Within r2SCAN, Ca2SSe [P4/mmm, No. 123] is found to have a ΔE_hull of 16 meV/atom, a cohesive energy Ec of 4.79 eV/atom and a density of 3.22 g/cc.